Calculated properties

- TiIrRhSn (I-4m2): MS0 conventional cell volume 123.1 Å³, number of formula units Z 2
- InAl₃N₄ (Cm): MACE-MPA-0 (machine-learned potential) conventional cell volume (16 atoms) 190.1 Å³
- Ti₃PdPt₂Sn₃ (P3m1): r2SCAN conventional cell volume 177.2 Å³, number of formula units Z 1
- TiNbVSn (F-43m): r2SCAN (remark: doubtful) conventional cell volume 277.3 Å³, number of formula units Z 4